DFT results

Q: What does DFT-r2SCAN give for HfRh6As4 [P-6m2]?
A: The DOS at the Fermi level is 0.49 per eV per atom.

Task: estimate the DFT-r2SCAN result for YZrIn2 [Cmmm].
Answer: DOS at the Fermi level 0.58 per eV per atom

Task: estimate the DFT-r2SCAN result for TlCd3O4 [Pmn21].
Answer: DOS at the Fermi level 0.24 per eV per atom

Q: What does DFT-r2SCAN give for Ca6Mg3Al [P21/m]?
A: The DOS at the Fermi level is 0.74 per eV per atom.

Task: estimate the DFT-r2SCAN result for ordered Ba0.0625Sr0.75Ca0.1875 [P4/mmm].
Answer: DOS at the Fermi level 0.84 per eV per atom

Task: estimate the DFT-r2SCAN result for LaYCo2 [Amm2].
Answer: DOS at the Fermi level 0.28 per eV per atom

Q: What does DFT-r2SCAN give for TiWMoMn [F-43m]?
A: The DOS at the Fermi level is 0.53 per eV per atom.

Q: What does DFT-r2SCAN give for Ag2Au3Ge [Cmmm]?
A: The DOS at the Fermi level is 0.30 per eV per atom.

Q: What does DFT-r2SCAN give for MnCoPdAl [F-43m]?
A: The DOS at the Fermi level is 0.23 per eV per atom.

Q: What does r2SCAN+rVV10 give for GeNb4Te4 [Pbam]?
A: The DOS at the Fermi level is 0.15 per eV per atom.

Task: estimate the DFT-r2SCAN result for Sc2CoNi3 [P6_3/mmc].
Answer: DOS at the Fermi level 0.60 per eV per atom

Task: estimate the DFT-r2SCAN result for Nb2S3 [P2_1/m].
Answer: DOS at the Fermi level 0.43 per eV per atom

Task: estimate the DFT-r2SCAN result for Ca4HgSn2 [R-3m].
Answer: DOS at the Fermi level 0.022 per eV per atom

Q: What does DFT-r2SCAN give for Sr3RhAu2 [Pnma]?
A: The DOS at the Fermi level is 0.61 per eV per atom.

Task: estimate the DFT-r2SCAN result for Mg4Pt2InSi [P-6m2].
Answer: DOS at the Fermi level 0.16 per eV per atom

Task: estimate the DFT-r2SCAN result for Zr2Pd9Au [P4/mmm].
Answer: DOS at the Fermi level 0.29 per eV per atom